Simulation summary

Q: What does DFT (r2SCAN) give for Pu4Sb3P (space group Pm-3m)?
A: The cell volume is 235.4 Å³ and the number of formula units Z is 1.

Q: What does DFT (r2SCAN) give for Li2MgTiO4 (space group P4122)?
A: The cell volume is 284.2 Å³, the number of atoms in the cell is 32 and the volume per atom is 8.880 Å³.

Task: estimate the DFT (PBEsol) result for InAsO4 (space group I4_1/amd).
Answer: cell volume (Z = 4) 294.1 Å³

Task: estimate the r2SCAN+rVV10 result for K3VSe4 (space group Pnma).
Answer: cell volume 963.2 Å³, number of atoms in the cell 32 and volume per atom 30.10 Å³